Calculated properties

Task: estimate the r2SCAN meta-GGA result for Ir2RuSc4 (space group No. 166).
Answer: volume-normalised absorption cross-section of a small spherical particle in water over 400–700 nm 16 μm²/μm³ and volume-normalised absorption cross-section of a small spherical particle in water over 700–1350 nm 5.5 μm²/μm³

Q: What does SevenNet-l3i5 (machine-learned potential) give for neutral antisite Hg on the S sublattice in HgCd2STe2 (space group No. 119) (vs. pure elements, 30 atoms/cell)?
A: The E_f is 1.88 eV.

Q: What does r2SCAN meta-GGA give for Zn4NiBa (space group No. 71)?
A: The hyperbolic bandwidth is 0.00 eV and the mean ε2 over 800–2500 nm (interband only, no Drude term) is 42.

Q: What does r2SCAN+rVV10 give for Cr2PtTe6 (space group No. 162)?
A: The calculated band gap E_g is 0.00 eV.